Computed values

- Ba8 P4 Sb1 (space group No. 216): r2SCAN+rVV10 number of electrons outside the atoms per formula unit 0.37
- Ga2 In1 N6 Sc2 Y1 (space group No. 8): BEEF-vdW average volume per atom 12.9 Å³/atom
- Ag4 O8 Pd3 Zn1 (space group No. 12): DFT (r2SCAN) Ag 4d projected DOS at the Fermi level (states/eV per Ag atom) 0.048, Zn 3d projected DOS at the Fermi level (states/eV per Zn atom) 0.010, Pd 4d projected DOS at the Fermi level (states/eV per Pd atom) 0.61, O 2p projected DOS at the Fermi level (states/eV per O atom) 0.19
- Al1 Ga7 S8 (space group No. 156): rVV10 softest optical mode frequency at q = 0 (negative if unstable) 15.35 cm^-1
- Co1 F5 Zn1 (space group No. 2): r2SCAN+U shifted to the HSE06 gap zero-frequency electronic refractive index 1.60, high-frequency dielectric constant ε_∞ 2.57, RI at 589 nm 1.63, Δn(λ → ∞) 0.179, double refraction for 589 nm light 0.209, Abbe coefficient 25
- Ga1 Sc1 (space group No. 63): DFT (r2SCAN) ω_p 3.52 eV, Fermi velocity v_F (rms) 3.85 ×10⁵ m/s, bulk resistivity × electron mean free path 16.2 ×10⁻¹⁶ Ω m², minimum plasma energy ħω_p 2.92 eV, highest plasma frequency ω_p in any direction 3.90 eV, resistivity–mean free path product along the best axis 12.7 ×10⁻¹⁶ Ω m²
- Ag3 Cs3 Sb2 (space group No. 166): r2SCAN+rVV10 theoretical E_g (direct) 1.67 eV, theoretical SOC-corrected band gap 1.45 eV
- As3 Bi1 Sb2 Y6 (space group No. 12): r2SCAN+rVV10 As 4p projected DOS at the Fermi level (states/eV per As atom) 0.064
- Co1 Pd2 Se2 (space group No. 72): DFT (r2SCAN) Co 3d projected DOS at the Fermi level (states/eV per Co atom) 0.88, Pd 4d projected DOS at the Fermi level (states/eV per Pd atom) 0.33, Se 4p projected DOS at the Fermi level (states/eV per Se atom) 0.33
- Al5 B6 O18 Rh1 (space group No. 147): DFT (r2SCAN) bulk modulus B 227 GPa
- S1 Se1 Zn2 (space group No. 115): DFT (r2SCAN) calculated density 4.756 g/cm^3, mean distance to the closest neighbouring atom 2.383 angstrom, a-axis lattice constant 3.911 angstrom, lattice parameter c 11.04 angstrom, average distance from the Zn site to its 4 nearest neighbors 2.394 angstrom
- YAgAl4Ge2 (space group R-3m): DFT (r2SCAN) unscreened Drude plasma energy 3.98 eV, lowest of the three principal unscreened plasma energies 2.01 eV, lowest plasmon energy 15.07 eV, solar absorptance of an opaque sample 49 %, fraction of daylight transmitted by a 10-nm-thick film 17 %, hyperbolic bandwidth 0.23 eV
- amorphous Si3N4, Si on N's site, mean over sites: hybrid DFT (HSE06) (remark: this method missed its lab check in oxides; a learned potential made the glass; only 2 of 6 sites gave a value) vertical trap level above the valence band edge for q = +1 → +2 0.12 eV, E_c − E_vert(+1→+2) 4.19 eV, vertical trap level above the valence band edge for q = +1 → 0 3.69 eV, E_c − E_vert(+1→0) 0.45 eV
- Cr1 Ga1 Ni1 O4 (space group No. 91): r2SCAN+U and HSE06 frequency of the most intense IR-active phonon 449 cm^-1, intensity of the strongest IR band 1046 km/mol, total IR intensity 4382 km/mol, highest polar LO phonon frequency 743 cm^-1
- Ni1 O6 V2 (space group No. 14): DFT (r2SCAN) net magnetic moment μ 0.00 μ_B/atom
- Co1 Sn1 Zr1 (space group No. 62): DFT (r2SCAN) Zr 4d projected DOS at the Fermi level (states/eV per Zr atom) 0.56, Co 3d projected DOS at the Fermi level (states/eV per Co atom) 0.70, Sn 5s projected DOS at the Fermi level (states/eV per Sn atom) 0.021, Sn 5p projected DOS at the Fermi level (states/eV per Sn atom) 0.19